First-principles data

Crystal & Space group & Functional & Result \\
\hline
V6O13 & Cm & r2SCAN+U & elastic stiffness constant C$_{46}$ -0.5 GPa \\
La$_{2}$SeS$_{2}$ & #164 & r2SCAN+rVV10 and r2SCAN & average longitudinal optical (LO) phonon energy 31 meV \\